AMSET without the carriers' screening of phonons (r²SCAN's bands fitted to HSE06's, with spin-orbit coupling) run on Cu2SiTe3 [Cmc2_1, No. 36], temperature: 900, bands: hse06, carriers: holes, doping: 19 finished: Seebeck coefficient with 10¹⁹ holes per cm³ at 900 K by AMSET = 409 μV/K, peak power factor with holes at 900 K by AMSET = 40.6 μW/(cm K²), peak power factor with holes at 900 K by AMSET along the best axis = 55.9 μW/(cm K²), ratio of the best axis's peak power factor with holes at 900 K by AMSET to the worst axis's at that doping = 4.1